DFT results

Within PET-MAD corrected by r2SCAN, by classical dynamics, InZnLi3S4 (space group Pc, No. 7) (element: Li, temperature: 600, vacancies: 2) is found to have a log10 of Li's tracer diffusion coefficient (or its upper limit) at 600 K with 2% of its sites empty, in dynamics under a potential corrected by DFT of -5.41 cm²/s, a log ionic conductivity of Li (or its upper limit) at 600 K with 2% of its sites empty of -0.32 log₁₀ of S/cm and an activation energy of Li's diffusion with 2% of its sites empty, in dynamics under a potential corrected by DFT of 0.27 eV.